DFT results

Task: estimate the r2SCAN meta-GGA result for a vacancy on the oxygen sublattice paired with aluminum replacing zinc in B4 ZnO.
Answer: lowest total energy found for defects 3.23 Å apart minus that of the nearest pair in the +3 charge state -0.30 eV, lowest total energy found for defects 3.79 Å apart minus that of the nearest pair in the +3 charge state -0.43 eV and lowest total energy found for defects 4.57 Å apart minus that of the nearest pair in the +3 charge state -0.46 eV

Q: What does r2SCAN meta-GGA give for carbon replacing nitrogen paired with aluminum replacing silicon in sinoite (Si₂N₂O)?
A: The lowest total energy found for defects 3.21 Å apart minus that of the nearest pair in the -2 charge state is -0.84 eV, the lowest total energy found for defects 3.23 Å apart minus that of the nearest pair in the -2 charge state is -0.84 eV, the lowest total energy found for defects 3.47 Å apart minus that of the nearest pair in the -2 charge state is -0.83 eV, the lowest total energy found for defects 3.89 Å apart minus that of the nearest pair in the -2 charge state is -0.90 eV and the lowest total energy found for defects 3.9 Å apart minus that of the nearest pair in the -2 charge state is -0.90 eV.